Simulation summary

Crystal  Symmetry  Functional  Result
intermetallic SrZn2Ga  No. 38  r²SCAN  3d-projected electron count per Zn site in the occupied bands 10; occupied Zn 3d band centre relative to EF -7.49 eV; 4s-projected electron count per Ga site in the occupied bands 1.5; occupied Ga 4s band centre relative to EF -6.10 eV; 4p-projected electron count per Ga site in the occupied bands 3.1; occupied Ga 4p band centre relative to EF -2.46 eV
intermetallic Y2Sc6Zr  No. 189  r²SCAN  4d-projected electron count per Y site in the occupied bands 2.4; occupied Y 4d band centre relative to EF -0.99 eV; 3d-projected electron count per Sc site in the occupied bands 1.8; occupied Sc 3d band centre relative to EF -0.85 eV; 4d-projected electron count per Zr site in the occupied bands 3.4; occupied Zr 4d band centre relative to EF -0.98 eV
intermetallic La4Co2Cu  No. 63  r²SCAN  3d-projected electron count per Cu site in the occupied bands 9.7; occupied Cu 3d band centre relative to EF -3.13 eV
Be2CoFeIr2Si2  No. 115  r²SCAN  3p-projected electron count per Si site in the occupied bands 2.7; occupied Si 3p band centre relative to EF -5.56 eV
rubidium cerium fluoride Rb3CeF6  No. 225  r²SCAN+U  2p-projected electron count per F site in the occupied bands 5.6; centre of gravity of the occupied F 2p states with respect to the top of the valence band -5.58 eV
C8H7CoN3O2S2  No. 2  r²SCAN+rVV10  2p-projected electron count per N site in the occupied bands 3.3; centre of gravity of the occupied N 2p states with respect to the top of the valence band -5.13 eV; 1s-projected electron count per H site in the occupied bands 0.6; centre of gravity of the occupied H 1s states with respect to the top of the valence band -6.92 eV; 3p-projected electron count per S site in the occupied bands 4.3; centre of gravity of the occupied S 3p states with respect to the top of the valence band -3.01 eV
Sc2Pt2Bi  P4/mbm  r²SCAN  3d-projected electron count per Sc site in the occupied bands 1.8; occupied Sc 3d band centre relative to EF -2.72 eV; 5d-projected electron count per Pt site in the occupied bands 9.0; occupied Pt 5d band centre relative to EF -3.55 eV; 6s-projected electron count per Bi site in the occupied bands 1.8; occupied Bi 6s band centre relative to EF -11.39 eV
HKO7S2  No. 14  r²SCAN  3p-projected electron count per K site in the occupied bands 6.0; centre of gravity of the occupied K 3p states with respect to the top of the valence band -10.29 eV; 1s-projected electron count per H site in the occupied bands 0.4; centre of gravity of the occupied H 1s states with respect to the top of the valence band -8.70 eV; 3p-projected electron count per S site in the occupied bands 1.4; centre of gravity of the occupied S 3p states with respect to the top of the valence band -6.34 eV